r2SCAN+U+rVV10 shifted to the HSE06 gap predicts that Br6 K2 Rb1 Ti1 (space group P1) has an optical absorption edge at 1 μm⁻¹ (direct transitions only) of 3.92 eV, a calculated absorption threshold measured from the band-gap energy of 1.20 eV, an optical absorption edge at 10 μm⁻¹ (direct transitions only) of 4.19 eV, a direct contribution to the absorption coefficient at 589 nm of 0.00 per μm and a maximum theoretical PV efficiency for a 0.5-micrometer-thick absorber (direct absorption only) of 1.4 %. r2SCAN+rVV10 shifted to the HSE06 gap gives SrPbSiS4 (space group P21/m) an optical absorption edge at 1 μm⁻¹ (direct transitions only) of 3.55 eV, a calculated absorption threshold measured from the band-gap energy of 0.25 eV, an optical absorption edge at 10 μm⁻¹ (direct transitions only) of 3.99 eV, a direct contribution to the absorption coefficient at 589 nm of 0.00 per μm and a maximum theoretical PV efficiency for a 0.5-micrometer-thick absorber (direct absorption only) of 1.0 %. r2SCAN+U+rVV10 shifted to the HSE06 gap predicts that Cl6 Co1 Rb1 Sc1 (space group C2) has an optical absorption edge at 1 μm⁻¹ (direct transitions only) of 4.63 eV, a calculated absorption threshold measured from the band-gap energy of 0.14 eV, an optical absorption edge at 10 μm⁻¹ (direct transitions only) of 5.22 eV, a direct contribution to the absorption coefficient at 589 nm of 0.00 per μm and a maximum theoretical PV efficiency for a 0.5-micrometer-thick absorber (direct absorption only) of 0.0 %. r2SCAN shifted to the HSE06 gap predicts that Ca2PbF8 (space group C2/m) has an optical absorption edge at 1 μm⁻¹ (direct transitions only) of 4.99 eV, a calculated absorption threshold measured from the band-gap energy of 0.21 eV, an optical absorption edge at 10 μm⁻¹ (direct transitions only) of 6.16 eV, a direct contribution to the absorption coefficient at 589 nm of 0.00 per μm and a maximum theoretical PV efficiency for a 0.5-micrometer-thick absorber (direct absorption only) of 0.0 %. r2SCAN shifted to the HSE06 gap predicts that K1 O6 Pu1 Sr2 (space group P2_1/c) has an optical absorption edge at 1 μm⁻¹ (direct transitions only) of 3.54 eV, a calculated absorption threshold measured from the band-gap energy of 0.13 eV, an optical absorption edge at 10 μm⁻¹ (direct transitions only) of 3.64 eV, a direct contribution to the absorption coefficient at 589 nm of 0.00 per μm and a maximum theoretical PV efficiency for a 0.5-micrometer-thick absorber (direct absorption only) of 1.1 %. r2SCAN+rVV10 shifted to the HSE06 gap predicts that C16H10CoN12 (space group C2/m) has an optical absorption edge at 1 μm⁻¹ (direct transitions only) of 4.69 eV, a calculated absorption threshold measured from the band-gap energy of 0.77 eV, an optical absorption edge at 10 μm⁻¹ (direct transitions only) of 4.99 eV, a direct contribution to the absorption coefficient at 589 nm of 0.00 per μm and a maximum theoretical PV efficiency for a 0.5-micrometer-thick absorber (direct absorption only) of 0.0 %. r2SCAN shifted to the HSE06 gap gives scheelite-type samarium orthoarsenate (remark: 4f levels left out) an optical absorption edge at 1 μm⁻¹ (direct transitions only) of 6.20 eV, a calculated absorption threshold measured from the band-gap energy of 0.04 eV, an optical absorption edge at 10 μm⁻¹ (direct transitions only) of 6.64 eV, a direct contribution to the absorption coefficient at 589 nm of 0.00 per μm and a maximum theoretical PV efficiency for a 0.5-micrometer-thick absorber (direct absorption only) of 0.0 %. r2SCAN shifted to the HSE06 gap + SOC gives O6 Pb2 Ta1 Y1 (space group C2/m) an optical absorption edge at 1 μm⁻¹ (direct transitions only) of 3.03 eV, a calculated absorption threshold measured from the band-gap energy of 0.27 eV, an optical absorption edge at 10 μm⁻¹ (direct transitions only) of 4.00 eV, a direct contribution to the absorption coefficient at 589 nm of 0.00 per μm and a maximum theoretical PV efficiency for a 0.5-micrometer-thick absorber (direct absorption only) of 3.9 %. r2SCAN+rVV10 shifted to the HSE06 gap predicts that trichloromethane (space group Pnma) has an optical absorption edge at 1 μm⁻¹ (direct transitions only) of 6.50 eV, a calculated absorption threshold measured from the band-gap energy of 0.28 eV, an optical absorption edge at 10 μm⁻¹ (direct transitions only) of 6.89 eV, a direct contribution to the absorption coefficient at 589 nm of 0.00 per μm and a maximum theoretical PV efficiency for a 0.5-micrometer-thick absorber (direct absorption only) of 0.0 %. r2SCAN+rVV10 shifted to the HSE06 gap predicts that Ag1 Br6 Na2 Y1 (space group R3) has an optical absorption edge at 1 μm⁻¹ (direct transitions only) of 4.79 eV, a calculated absorption threshold measured from the band-gap energy of 0.19 eV, an optical absorption edge at 10 μm⁻¹ (direct transitions only) of 5.03 eV, a direct contribution to the absorption coefficient at 589 nm of 0.00 per μm and a maximum theoretical PV efficiency for a 0.5-micrometer-thick absorber (direct absorption only) of 0.0 %. r2SCAN+rVV10 shifted to the HSE06 gap gives Ba4 Ga2 S5 Te2 (space group P4/mbm) an optical absorption edge at 1 μm⁻¹ (direct transitions only) of 3.40 eV, a calculated absorption threshold measured from the band-gap energy of 0.48 eV, an optical absorption edge at 10 μm⁻¹ (direct transitions only) of 3.69 eV, a direct contribution to the absorption coefficient at 589 nm of 0.00 per μm and a maximum theoretical PV efficiency for a 0.5-micrometer-thick absorber (direct absorption only) of 1.8 %. r2SCAN+U shifted to the HSE06 gap gives Ba2 La2 Ni1 O12 W2 (space group R-3m) an optical absorption edge at 1 μm⁻¹ (direct transitions only) of 4.22 eV, a calculated absorption threshold measured from the band-gap energy of 0.13 eV, an optical absorption edge at 10 μm⁻¹ (direct transitions only) of 5.00 eV, a direct contribution to the absorption coefficient at 589 nm of 0.00 per μm and a maximum theoretical PV efficiency for a 0.5-micrometer-thick absorber (direct absorption only) of 0.0 %.